## SnCuSr (P63/mmc, No. 194)
PET-OMAD-S (machine-learned potential) results
cell volume: 157.8 Å³
number of formula units Z: 2

## RuMn4V5 (P4/mmm, No. 123)
DFT (r2SCAN) results
cell volume: 132.9 Å³
number of formula units Z: 1
volume per atom: 13.29 Å³

## anticotunnite sodium sulfide
MACE-MPA-0+D3(BJ) (machine-learned potential) results
cell volume (Z = 4): 244.7 Å³

## Al4GaN5 (I-4, No. 82)
DFT (PBEsol) results
cell volume: 213.1 Å³
number of atoms in the cell: 20